Computed values

Task: estimate the PBEsol + spin-orbit coupling result for WMo3 (space group R-3m).
Answer: λ<sub>ep</sub> 0.38, proportion of the total e-ph coupling strength λ carried by the three lowest-lying branches 23 %, superconducting transition temperature 0.27 K, anisotropic T<sub>c</sub> 0.37 K, Tc (McMillan) 0.30 K and critical temperature T<sub>c</sub> estimated with the Allen–Dynes equation 0.30 K

Q: What does r2SCAN give for PrPt<sub>3</sub>B (space group P4mm, #99)?
A: The λ<sub>ep</sub> is 0.10, the proportion of the total e-ph coupling strength λ carried by the three lowest-lying branches is 31 %, the T<sub>c</sub> (superconducting, no 4f moments) is 0.00 K, the superconducting transition temperature from an anisotropic calculation without 4f moments is 0.00 K, the electronic heat capacity coefficient renormalised by electron-phonon coupling is 1.5 mJ/(K² mol of formula units) and the N_↑(E<sub>F</sub>) + N_↓(E<sub>F</sub>) is 0.11 per eV per atom.

Q: What does r2SCAN give for RhGa<sub>3</sub> (space group Cmcm, #63)?
A: The λ<sub>ep</sub> is 0.56, the proportion of the total e-ph coupling strength λ carried by the three lowest-lying branches is 35 %, the superconducting transition temperature is 1.5 K, the anisotropic T<sub>c</sub> is 1.6 K, the Tc (McMillan) is 1.7 K and the critical temperature T<sub>c</sub> estimated with the Allen–Dynes equation is 1.8 K.

Task: estimate the PBEsol result for MnFe<sub>3</sub>B<sub>4</sub> (space group Pmm2, #25).
Answer: minority-spin electron-phonon coupling constant λ 0.83 and minority-spin transport electron-phonon coupling constant 0.96

Task: estimate the r2SCAN result for CaAl<sub>4</sub> (space group I4/mmm, #139).
Answer: λ<sub>ep</sub> 0.42, proportion of the total e-ph coupling strength λ carried by the three lowest-lying branches 49 %, superconducting transition temperature 0.34 K, anisotropic T<sub>c</sub> 0.45 K, Tc (McMillan) 0.43 K and critical temperature T<sub>c</sub> estimated with the Allen–Dynes equation 0.44 K

Q: What does r2SCAN give for Sr<sub>3</sub>In<sub>11</sub> (space group Immm, #71)?
A: The λ<sub>ep</sub> is 0.58, the proportion of the total e-ph coupling strength λ carried by the three lowest-lying branches is 21 %, the superconducting transition temperature is 0.99 K, the anisotropic T<sub>c</sub> is 1.0 K, the Tc (McMillan) is 1.2 K and the critical temperature T<sub>c</sub> estimated with the Allen–Dynes equation is 1.2 K.

Q: What does r2SCAN give for LaAl<sub>2</sub>Ge<sub>2</sub> (space group P-3m1, #164)?
A: The λ<sub>ep</sub> is 0.38, the proportion of the total e-ph coupling strength λ carried by the three lowest-lying branches is 39 %, the superconducting transition temperature is 0.16 K, the anisotropic T<sub>c</sub> is 0.20 K, the Tc (McMillan) is 0.19 K and the critical temperature T<sub>c</sub> estimated with the Allen–Dynes equation is 0.20 K.

Task: estimate the r2SCAN result for Sc<sub>2</sub>Ru<sub>12</sub>P<sub>7</sub> (space group P-6, #174).
Answer: λ<sub>ep</sub> 0.46, proportion of the total e-ph coupling strength λ carried by the three lowest-lying branches 7 %, superconducting transition temperature 1.0 K, anisotropic T<sub>c</sub> 0.95 K, Tc (McMillan) 1.2 K and critical temperature T<sub>c</sub> estimated with the Allen–Dynes equation 1.2 K

Task: estimate the r2SCAN result for Ni<sub>2</sub>Ga<sub>2</sub>Al (space group P-3m1, #164).
Answer: λ<sub>ep</sub> 0.17, proportion of the total e-ph coupling strength λ carried by the three lowest-lying branches 21 %, superconducting transition temperature 0.00 K, anisotropic T<sub>c</sub> 0.00 K, electronic heat capacity coefficient renormalised by electron-phonon coupling 3.4 mJ/(K² mol of formula units) and N_↑(E<sub>F</sub>) + N_↓(E<sub>F</sub>) 0.25 per eV per atom

Task: estimate the PBEsol + spin-orbit coupling result for Hf<sub>2</sub>GaSb<sub>3</sub> (space group P-4m2, #115).
Answer: λ<sub>ep</sub> 0.42, proportion of the total e-ph coupling strength λ carried by the three lowest-lying branches 22 %, superconducting transition temperature 0.39 K, anisotropic T<sub>c</sub> 0.43 K, Tc (McMillan) 0.44 K and critical temperature T<sub>c</sub> estimated with the Allen–Dynes equation 0.45 K

Task: estimate the PBEsol result for Ta2VSe2S4 (space group R3m).
Answer: minority-spin electron-phonon coupling constant λ 1.46 and minority-spin transport electron-phonon coupling constant 1.57

Task: estimate the r2SCAN result for Zr3Si2 (space group P4/mbm).
Answer: λ<sub>ep</sub> 0.41, proportion of the total e-ph coupling strength λ carried by the three lowest-lying branches 19 %, superconducting transition temperature 0.50 K, anisotropic T<sub>c</sub> 0.76 K, Tc (McMillan) 0.57 K and critical temperature T<sub>c</sub> estimated with the Allen–Dynes equation 0.58 K